Computed values

According to PBEsol on HSE06 bands, electrons in 2H-YCuO$_{2}$ in P6$_{3}$/mmc, no. 194 has an a-axis drift mobility (300 K) of 40 cm² V⁻¹ s⁻¹ and a μ$_{drift}$ (∥ c, 300 K) of 29 cm² V⁻¹ s⁻¹.